Simulation summary

When Si6Sn2CGe3 (space group Fmm2, #42) is calculated with HSE12s, the volume of the conventional unit cell (48 atoms) is 1033 Å³.

We ran SevenNet-0 (machine-learned potential) on Hf2TiVO8 (space group P2/m, #10) and found that its cell volume V is 139.6 Å³ and its number of atoms in the cell is 12.